First-principles data

## BNaO$_{7}$P$_{2}$ (Aem2, no. 39)
r2SCAN+rVV10 results
unit cell volume: 1830 Å³
number of atoms in the cell: 132

## NaAgO2 (Cmcm)
r2SCAN results
volume of the conventional unit cell: 229.4 Å³
number of atoms in the cell: 16

## Nb$_{7}$O$_{21}$Sr$_{6}$ (R$\bar{3}$, no. 148)
r2SCAN+rVV10 results
unit-cell volume (hexagonal axes, Z = 3): 1349 Å³

## UZr2O6 (C2/m)
PBEsol results
unit cell volume: 251.7 Å³
number of atoms in the cell: 18
volume per atom: 13.98 Å³